Calculated properties

r2SCAN predicts that A-gadolinia has a unit-cell volume (Z = 1) of 70.98 Å³.
MACE-MPA-0 (machine-learned potential) gives Ru3Ni3P4 (space group Pmm2) a unit-cell volume of 128.2 Å³ and a number of atoms in the cell of 10.